We ran LDA on BaCa₂MgO (space group P4/mmm, no. 123) and found that its unit cell volume is 127.6 Å³, its number of atoms in the cell is 5 and its volume per atom is 25.52 Å³.

When arsenolite (As₂O₃) (space group Fd-3m, no. 227) is calculated with PET-OMAD-S+D3(BJ) (machine-learned potential), the unit cell volume is 1210 Å³, the number of formula units Z is 16 and the volume per atom is 15.12 Å³.

We ran GGA-PBEsol on BaZn₂AgGa (space group I4mm, no. 107) and found that its unit cell volume is 217.8 Å³ and its number of formula units Z is 2.

We ran PET-OMAD-S (machine-learned potential) on silver subfluoride (Ag₂F) and found that its unit cell volume is 43.01 Å³, its number of formula units Z is 1 and its volume per atom is 14.34 Å³.

When LiGaSe2 (space group I-42d) is calculated with MACE-MPA-0+D3(BJ) (machine-learned potential), the unit cell volume (Z = 4) is 365.1 Å³.

We ran r²SCAN on TlCdVO₄ (space group Cm, no. 8) and found that its unit cell volume is 268.5 Å³ and its number of atoms in the cell is 14.

When CsNaPtBi₂ (space group Cmcm, no. 63) is calculated with r2SCAN+rVV10, the unit cell volume (20 atoms) is 657.0 Å³.

We ran r²SCAN on TbInSiO₅ (space group C2/c, no. 15) and found that its unit cell volume is 850.6 Å³ and its number of atoms in the cell is 64.